ScHf2Al2 [P4/mbm]
functional: DFT (r2SCAN)
total spin magnetization with SOC: 0.36 μB per formula unit

Ni3Ir2Ga3 [Cmmm]
functional: DFT (r2SCAN)
total spin magnetization with SOC: 0.38 μB per formula unit

Ba3Zn2NpO9 [P-3m1]
functional: DFT (r2SCAN)
total spin magnetization with SOC: 1.00 μB per formula unit

Rb4NaNp3Se8 [R-3m]
functional: r2SCAN+rVV10
total spin magnetization with SOC: 9.62 μB per formula unit